{"formula": "orthorhombic strontium titanium molybdenum oxide (Sr6Ti3MoO14)", "sg": "Pmm2, No. 25", "xc": "r2SCAN+U", "mean Bader basin volume (Sr) [Å³]": 16.2, "mean Bader basin volume (Ti) [Å³]": 6.6, "mean Bader basin volume (Mo) [Å³]": 9.9, "mean Bader basin volume (O) [Å³]": 13.4}
{"formula": "orthorhombic Ga4In2PAs5", "sg": "Pmm2, No. 25", "case": "-1.2% uniaxial strain along [001]", "xc": "GW (G0W0 from r2SCAN)", "theoretical smallest direct gap [eV]": 1.148}